- BiInTe (space group Pnma): HSE06+SOC intrinsic thermopower at 300 K -282 uV/K, intrinsic thermopower at 600 K -162 uV/K, intrinsic thermopower at 900 K -128 uV/K
- CaCuScTe3 (space group P21/m): HSE06+SOC intrinsic Seebeck coefficient along the direction of highest electrical conductivity at 600 K -21 uV/K, intrinsic Seebeck coefficient along the direction of highest electrical conductivity at 900 K -31 uV/K, S (undoped, second-best conducting axis, 600 K) -218 uV/K, S (undoped, second-best conducting axis, 900 K) -160 uV/K, Seebeck coeff. (intrinsic, 3rd most conductive direction, 600 K) 435 uV/K, Seebeck coeff. (intrinsic, 3rd most conductive direction, 900 K) 359 uV/K
- Cd3ZnO4 (space group Pmn21): r2SCAN+SOC (remark: The undoped crystal's own electrons and holes change the coefficient by 10 μV/K or more up to 10¹⁸ per cm³ at 300 K, up to 10¹⁹ at 600 K and up to 10²⁰ at 900 K, and the second set's often at heavier doping and lower temperature too. Those values, of which some even have their sign reversed, hang on the gap, and on giving electrons and holes the same relaxation time. r2SCAN usually makes a gap too narrow. HSE06 gives these bands a gap of 1.29 eV) intrinsic Seebeck coefficient along the a axis at 300 K -366 uV/K, intrinsic Seebeck coefficient along the a axis at 600 K -185 uV/K, intrinsic Seebeck coefficient along the a axis at 900 K -137 uV/K, S_b (undoped, 300 K) -370 uV/K, S_b (undoped, 600 K) -184 uV/K, S_b (undoped, 900 K) -134 uV/K
- Bi2Ge3S6 (space group R3m): HSE06+SOC intrinsic Seebeck coefficient along the a axis at 300 K -16 uV/K, intrinsic Seebeck coefficient along the a axis at 600 K -21 uV/K, intrinsic Seebeck coefficient along the a axis at 900 K -24 uV/K
- LaAsS (space group Pnma): HSE06+SOC intrinsic thermopower at 300 K -23 uV/K, intrinsic thermopower at 600 K -27 uV/K, intrinsic thermopower at 900 K -29 uV/K
- InGa2Sb3 (space group Cc): r2SCAN+SOC (remark: The undoped crystal's own electrons and holes change the coefficient by 10 μV/K or more up to 10¹⁸ per cm³ at 300 K, up to 10¹⁹ at 600 K and up to 10¹⁹ at 900 K, and the second set's often at heavier doping and lower temperature too. Those values, of which some even have their sign reversed, hang on the gap, and on giving electrons and holes the same relaxation time. r2SCAN usually makes a gap too narrow. HSE06 gives these bands a gap of 0.40 eV) Seebeck coeff. (intrinsic, 3rd most conductive direction, 300 K) -162 uV/K, Seebeck coeff. (intrinsic, 3rd most conductive direction, 600 K) -116 uV/K, Seebeck coeff. (intrinsic, 3rd most conductive direction, 900 K) -142 uV/K
- Sr3BN3 (space group P4/mmm): r2SCAN+SOC (remark: The undoped crystal's own electrons and holes change the coefficient by 10 μV/K or more up to 10¹⁸ per cm³ at 900 K, and the second set's often at heavier doping and lower temperature too. Those values hang on the gap, and on giving electrons and holes the same relaxation time. r2SCAN usually makes a gap too narrow. HSE06 gives these bands a gap of 1.30 eV) intrinsic Seebeck coefficient along the a axis at 600 K -9 uV/K, intrinsic Seebeck coefficient along the a axis at 900 K 10 uV/K, Seebeck coefficient along c at zero doping and T = 600 K -820 uV/K, Seebeck coefficient along c at zero doping and T = 900 K -588 uV/K
- BaRu2Ge2 (space group Fddd): r2SCAN+SOC (remark: The undoped crystal's own electrons and holes change the coefficient by 10 μV/K or more up to 10²¹ per cm³ at 300 K, up to 10²¹ at 600 K and up to 10²¹ at 900 K, and the second set's often at heavier doping and lower temperature too. Those values hang on the overlap, and on giving electrons and holes the same relaxation time. HSE06 gives these bands no gap) intrinsic Seebeck coefficient along the a axis at 300 K -11 uV/K, intrinsic Seebeck coefficient along the a axis at 600 K -42 uV/K, intrinsic Seebeck coefficient along the a axis at 900 K -67 uV/K, S_b (undoped, 300 K) 49 uV/K, S_b (undoped, 600 K) 56 uV/K, S_b (undoped, 900 K) 55 uV/K
- MoTe4Br (space group P-1): r2SCAN+SOC (remark: The undoped crystal's own electrons and holes change the coefficient by 10 μV/K or more up to 10¹⁹ per cm³ at 900 K, and the second set's often at heavier doping and lower temperature too. Those values, of which some even have their sign reversed, hang on the gap, and on giving electrons and holes the same relaxation time. r2SCAN usually makes a gap too narrow. HSE06 gives these bands a gap of 1.29 eV) intrinsic Seebeck coefficient along the direction of highest electrical conductivity at 600 K -613 uV/K, intrinsic Seebeck coefficient along the direction of highest electrical conductivity at 900 K -477 uV/K, S (undoped, second-best conducting axis, 600 K) -197 uV/K, S (undoped, second-best conducting axis, 900 K) -146 uV/K, Seebeck coeff. (intrinsic, 3rd most conductive direction, 600 K) 40 uV/K, Seebeck coeff. (intrinsic, 3rd most conductive direction, 900 K) 96 uV/K
- BaAgP (space group P63/mmc): r2SCAN+SOC (remark: The undoped crystal's own electrons and holes change the coefficient by 10 μV/K or more up to 10¹⁸ per cm³ at 600 K and up to 10¹⁹ at 900 K, and the second set's often at heavier doping and lower temperature too. Those values hang on the gap, and on giving electrons and holes the same relaxation time. r2SCAN usually makes a gap too narrow. HSE06 gives these bands a gap of 0.74 eV) intrinsic thermopower at 300 K 256 uV/K, intrinsic thermopower at 600 K 154 uV/K, intrinsic thermopower at 900 K 110 uV/K
- ScNbNi2Sn2 (space group R3m): HSE06+SOC intrinsic thermopower at 300 K -384 uV/K, intrinsic thermopower at 600 K -230 uV/K, intrinsic thermopower at 900 K -171 uV/K
- As2TeSe2 (space group C2/m): r2SCAN+SOC (remark: The undoped crystal's own electrons and holes change the coefficient by 10 μV/K or more up to 10¹⁸ per cm³ at 600 K and up to 10¹⁹ at 900 K, and the second set's often at heavier doping and lower temperature too. Those values, of which some even have their sign reversed, hang on the gap, and on giving electrons and holes the same relaxation time. r2SCAN usually makes a gap too narrow. HSE06 gives these bands a gap of 0.91 eV) intrinsic Seebeck coefficient along the direction of highest electrical conductivity at 600 K -522 uV/K, intrinsic Seebeck coefficient along the direction of highest electrical conductivity at 900 K -369 uV/K, S (undoped, second-best conducting axis, 600 K) -271 uV/K, S (undoped, second-best conducting axis, 900 K) -227 uV/K, Seebeck coeff. (intrinsic, 3rd most conductive direction, 600 K) 378 uV/K
- 3R-Ta2CS2: r2SCAN+SOC (remark: The undoped crystal's own electrons and holes change the coefficient by 10 μV/K or more up to 10²¹ per cm³ at 300 K, up to 10²¹ at 600 K and up to 10²¹ at 900 K, and the second set's often at heavier doping and lower temperature too. Those values, of which some even have their sign reversed, hang on the overlap, and on giving electrons and holes the same relaxation time. r2SCAN can close a real gap) intrinsic thermopower at 300 K -11 uV/K, intrinsic thermopower at 600 K -18 uV/K, intrinsic thermopower at 900 K -22 uV/K
- Ag3PO4 (space group C2/c): HSE06+SOC intrinsic thermopower at 900 K -615 uV/K
- Cu2ZrSeS2 (space group C2/m): HSE06+SOC intrinsic Seebeck coefficient along the direction of highest electrical conductivity at 600 K 47 uV/K, S (undoped, second-best conducting axis, 900 K) 314 uV/K, Seebeck coeff. (intrinsic, 3rd most conductive direction, 600 K) 17 uV/K
- SrBiO3 (space group C2/m): HSE06+SOC intrinsic Seebeck coefficient along the direction of highest electrical conductivity at 600 K -401 uV/K, intrinsic Seebeck coefficient along the direction of highest electrical conductivity at 900 K -275 uV/K, S (undoped, second-best conducting axis, 600 K) 10 uV/K, S (undoped, second-best conducting axis, 900 K) -8 uV/K, Seebeck coeff. (intrinsic, 3rd most conductive direction, 600 K) -554 uV/K, Seebeck coeff. (intrinsic, 3rd most conductive direction, 900 K) -352 uV/K